Calculated properties

| Crystal | Space group | experimental value | Functional | Remark | Result |
|---|---|---|---|---|---|
| FeN2 | Pnnm | - | DFT (r2SCAN) | - | density 6.174 g/cm³; mean distance to the nearest neighbour 1.522 Å; lattice constant a 3.814 Å; lattice constant b 4.601 Å; lattice constant c 2.570 Å; mean distance from Fe to its 6 nearest neighbours 1.949 Å |
| cubic Al₈Ba₁₅Bi₈O₄₈Sr | F4̄3m | - | r2SCANh | - | density 7.54 g/cm³; energy above competing phases 34 meV/atom |
| amorphous Sn69In19Ga12 oxide | - | - | r2SCAN+rVV10 | a learned potential made the glass | density 6.533 g/cm³; Young's modulus 126.652 GPa; mean coordination of the cations 5.706; mean bond length 2.065 Å; formation energy -1.780 eV/atom |
| amorphous Sn53Zn47 oxide | - | - | r2SCAN+rVV10 | a learned potential made the glass | density 6.201 g/cm³; Young's modulus 109.543 GPa; mean coordination of the cations 5.160; mean bond length 2.037 Å; formation energy -1.686 eV/atom |
| hexagonal C₂TaTi | P6₃/mmc | - | DFT (r2SCAN) | - | density 9.88 g/cm³; energy above competing phases 103 meV/atom; cohesive energy 7.77 eV/atom; states at Fermi level 0.45 per eV per atom |
| triclinic FLuO₃Se | P1̄ | - | r2SCAN+rVV10 | - | density 5.94 g/cm³; cohesive energy 5.37 eV/atom |
| Cu2HfTe3 | C2/m | - | r2SCAN+rVV10 | - | density 7.78 g/cm³; energy above competing phases -24 meV/atom; cohesive energy 4.29 eV/atom |
| tetragonal Al₂LaPd₂ | P4/nmm | - | DFT (r2SCAN) | - | density 6.83 g/cm³; energy above competing phases 0 meV/atom; cohesive energy 4.75 eV/atom; states at Fermi level 0.71 per eV per atom |
| orthorhombic NiO₈PtRu₂ | Immm | - | DFT (PBEsol) | - | density 7.957 g/cm³; mean distance to the nearest neighbour 1.922 Å; lattice constant a 6.160 Å; lattice constant b 6.248 Å; lattice constant c 6.332 Å; mean distance from the Ni site to its 6 nearest neighbours 1.955 Å |
| Tl8Al6Si6O24ClF | P23 | - | DFT (r2SCAN) | - | density 4.91 g/cm³; energy above competing phases 27 meV/atom; cohesive energy 5.55 eV/atom |
| hexagonal Al₃Cu₂Y | P6/mmm | - | DFT (PBEsol) | - | density 5.066 g/cm³; mean distance to the nearest neighbour 2.610 Å; lattice constant a 5.293 Å; lattice constant c 4.011 Å; mean distance from the Y site to its 18 nearest neighbours 3.232 Å |
| trigonal AlCrN₅Sc₃ | P3m1 | - | DFT (r2SCAN) | - | density 4.36 g/cm³; energy above competing phases 143 meV/atom; cohesive energy 5.98 eV/atom |
| monoclinic FeK₆S₁₂Sb₅ | C2 | - | r2SCAN+rVV10 | - | density 3.15 g/cm³; energy above competing phases 36 meV/atom; cohesive energy 3.42 eV/atom |
| CaCu2SiSe4 | I222 | - | DFT (PBEsol) | - | density 5.036 g/cm³; mean distance to the nearest neighbour 2.404 Å; lattice constant a 6.523 Å; lattice constant b 6.712 Å; lattice constant c 7.700 Å; mean distance from Cu to its 2 nearest neighbours 2.353 Å |
| KHg2NbMo2Te2Se4 | Amm2 | - | r2SCAN+rVV10 | - | density 7.41 g/cm³; energy above competing phases 27 meV/atom; cohesive energy 3.74 eV/atom |
| SrCu2SiS4 | P3121 | SrCu2SiS4 (phase not stated): density 3.825 g/cm³ (X-ray density, trigonal) | DFT (r2SCAN) | - | density 3.86 g/cm³; energy above competing phases -13 meV/atom; cohesive energy 4.34 eV/atom |
| cubic NOsV₃ | Pm3̄m | - | DFT (r2SCAN) | - | density 10.02 g/cm³; energy above competing phases 173 meV/atom; cohesive energy 6.02 eV/atom; states at Fermi level 0.68 per eV per atom |
| hexagonal LiClO₄·3H₂O | P6₃mc | density 1.89 g/cm³ | r2SCAN+rVV10 | - | density 2.05 g/cm³; energy above competing phases 9 meV/atom; cohesive energy 3.40 eV/atom |
| amorphous Ba10Te90 oxide | - | - | r2SCAN+rVV10 | a learned potential made the glass | density 5.53 g/cm³ |
| hexagonal Co₇Pd | P6̄m2 | - | DFT (r2SCAN) | - | density 9.54 g/cm³ |
| tungsten-zirconium-aluminum amorphous alloy (48 at.% W, 38 at.% Zr and 14 at.% Al) | - | - | DFT (r2SCAN) | a learned potential made the glass | density 11.2 g/cm³ |
| orthorhombic Hf₂IrSi₂ | Immm | - | DFT (r2SCAN) | - | density 12.38 g/cm³; mean distance to the nearest neighbour 2.540 Å; lattice constant a 3.769 Å; lattice constant b 5.284 Å; lattice constant c 8.153 Å; mean distance from the Ir site to its 4 nearest neighbours 2.383 Å |
| tetragonal MnRuTi₂ | P4/mmm | - | DFT (r2SCAN) | - | density 7.46 g/cm³ |
| LiWO2(PO4) | Pna21 | - | DFT (r2SCAN) | - | density 5.46 g/cm³; energy above competing phases 55 meV/atom; cohesive energy 5.67 eV/atom |
| zirconium-aluminum-boron amorphous alloy (61 at.% Zr, 20 at.% Al and 19 at.% B) | - | - | DFT (r2SCAN) | a learned potential made the glass | density 5.642 g/cm³; mean coordination 11.62; mean bond length 2.952 Å; formation energy -0.265 eV/atom |
| FeNi3Pt2 | Cmmm | - | DFT (r2SCAN) | - | density 13.73 g/cm³; energy above competing phases 4 meV/atom; cohesive energy 5.21 eV/atom; states at Fermi level 0.56 per eV per atom |
| monoclinic Mo₃₂O₄₇ | C2 | - | r2SCAN+U | - | density 6.63 g/cm³; energy above competing phases 26 meV/atom |
| cubic B₃Ga₃O₁₃Zn₄ | P4̄3n | - | DFT (r2SCAN) | - | density 4.67 g/cm³; cohesive energy 5.06 eV/atom |
| orthorhombic InMoO₆Sc | Pnc2 | - | DFT (r2SCAN) | - | density 5.50 g/cm³; energy above competing phases 57 meV/atom; cohesive energy 5.71 eV/atom |
| trigonal GaO₆SrTe | P3̄1c | - | DFT (r2SCAN) | - | density 5.07 g/cm³ |
| orthorhombic Au₃Zr | Pmmn | - | DFT (r2SCAN) | - | density 15.49 g/cm³; energy above competing phases -20 meV/atom; states at Fermi level 0.50 per eV per atom |
| orthorhombic ErNiSi₂ | Cmcm | - | DFT (r2SCAN) | - | density 7.43 g/cm³; energy above competing phases -28 meV/atom; states at Fermi level 0.33 per eV per atom |